Task: estimate the r²SCAN+rVV10 result for Ba2NpSe2S2 (I4/mmm).
Answer: cohesive energy 5.15 eV/atom, ρ 5.51 g/cm3 and formation energy with SOC -2.162 eV/atom

Q: What does r²SCAN+rVV10 give for Np2O2Cl5 (Cmmm)?
A: The cohesive energy is 4.87 eV/atom, the ρ is 4.89 g/cm3 and the formation energy with SOC is -2.497 eV/atom.

Task: estimate the r2SCAN meta-GGA result for Sr2Ca3 (Fdd2).
Answer: cohesive energy 1.93 eV/atom and ρ 2.02 g/cm3

Q: What does r2SCAN meta-GGA give for LiTlNpS3 (Cmcm)?
A: The cohesive energy is 4.27 eV/atom, the ρ is 6.14 g/cm3 and the formation energy with SOC is -1.407 eV/atom.

Q: What does r2SCAN meta-GGA give for Ba6Ag2O (P21/c)?
A: The cohesive energy is 3.00 eV/atom and the ρ is 4.82 g/cm3.

Task: estimate the r2SCAN meta-GGA result for La (lanthanum) (R-3m).
Answer: cohesive energy 3.93 eV/atom and ρ 6.15 g/cm3
In experiments on La (P63/mmc), the density is 6.15 g/cm³ (at STP). In experiments on La (hexagonal, P63/mmc), the cohesive energy is 4.47 eV per atom.